Computed values

At the HSE06 hybrid DFT level, V15SbSi8O56 in R3 shows a computed E_gap with SO coupling of 3.92 eV.
At the r2SCAN+SOC level, Cs2Pb2TeS2 in C2/m shows a spin-orbit-induced spin splitting in the valence band of 0.00 meV, a linear spin-splitting coefficient for holes of 0.00 eV Å, a magnitude of the conduction-band spin splitting of 0.00 meV and a coefficient α of the linear-in-k spin splitting in the conduction band of 0.00 eV Å.
According to r2SCAN+rVV10 shifted to the HSE06 gap, CdAlSbTe in R3m has a long-wavelength index of refraction of 2.95, a clamped-ion dielectric permittivity ε(∞) of 8.73, an index of refraction at 589 nm of 3.48, a double refraction at long wavelengths of 0.052, a birefringence (λ = 589 nm) of 0.073 and an energy at which direct absorption first reaches 1 per micrometre of 1.87 eV.
According to HSE06 hybrid DFT, a random alloy of In2Si0.2Ge1.8O7 in C2/m has a computed E_gap with SO coupling of 3.93 eV, a computed E_g (direct) of 3.96 eV and a computed E_g bowing factor of 0.25 eV.